Compound  Symmetry  Functional  Result
Au$_6$GeMg  I4/mmm, no. 139  DFT-r2SCAN  electric field gradient (EFG) V$_{zz}$ at magnesium nuclei -0.84 ×10²¹ V/m²; asymmetry parameter η of the Mg EFG tensor 0.00; magnitude of C$_Q$(Mg) 4.07 MHz; Mg NQR frequency ν$_{NQR}$ (highest line) 1.22 MHz; electric field gradient (EFG) V$_{zz}$ at germanium nuclei -3.26 ×10²¹ V/m²; asymmetry parameter η of the Ge EFG tensor 0.00
AuCu$_4$Th  F$\bar{4}$3m, no. 216  DFT-r2SCAN  C$_{abs}$/V of a small sphere in water (400–700 nm) 14 μm²/μm³; C$_{abs}$/V of a small sphere in water (700–1350 nm) 4.3 μm²/μm³
Pd$_{15}$Sn$_4$V  P4/mmm, no. 123  DFT-r2SCAN  average net Bader charge per V atom 1.29 e; average net Bader charge per Pd atom -0.32 e; average net Bader charge per Sn atom 0.87 e
BSnTa$_2$  P6$_3$/mmc, no. 194  DFT-r2SCAN  bulk elastic modulus 174 GPa